DFT results

[r2SCAN+U] MgMn3CrO8 (space group #12): site moments (Cr) = -2.42 μB
[r2SCAN+U] ScCrO4 (space group #70): site moments (Cr) = 0.79 μB